Computed values

Crystal	Symmetry	Functional	Surface energy [J/m2]
Hf4O(1 1 0)	Cmce, No. 64	r²SCAN	2.10